TiSi₂C₃ (P3m1, #156), -0.75% (0001) biaxial strain | PET-OMat-S (machine-learned potential) | directionally averaged lattice thermal conductivity κL at room temperature 104.3 W m-1 K-1 | lattice contribution to the thermal conductivity normal to the c axis at room temperature 131.1 W m-1 K-1 | c-axis κ_lat at room temperature 50.66 W m-1 K-1 | average lattice thermal conductivity of the isotopically pure crystal at room temperature 116.2 W m-1 K-1
KSr₃BiO₆ (C2, #5) | r2SCAN meta-GGA | calculated Eg (direct) 2.04 eV
MgCd2Se3 (P3m1) | PET-OMAD-S (machine-learned potential) | elastic stiffness c44 12.00 GPa | ν_VRH 0.373 | vL (polycrystal) 3.713 km/s | transverse sound velocity vt of the polycrystalline aggregate 1.670 km/s | ΘD (elastic) 185.8 K
Mg₂Rh (Pnma, #62) | r2SCAN, from the optical spectrum | plasma frequency of the Drude term 4.61 eV